Calculated properties

Q: What does DD-r2SCANH give for Ge replacing Mo in BaMoO4 (barium molybdenum oxide) in C2/c, #15 (1/4 substitution) (remark: doubtful)?
A: The theoretical largest E_g near the Fermi energy is 3.393 eV.
Measurements on undoped BaMoO4 (scheelite, I41/a) find an optical gap of 4.47 eV (powder, ball-milled 30 min at 850 rpm, crystallite size 27 nm, UV-Vis absorption).

Q: What does HSE06 give for TiBaAs2O8 in P-3, #147?
A: The theoretical largest E_g near the Fermi energy is 4.612 eV and the theoretical energy gap between occupied and unoccupied states is 4.612 eV.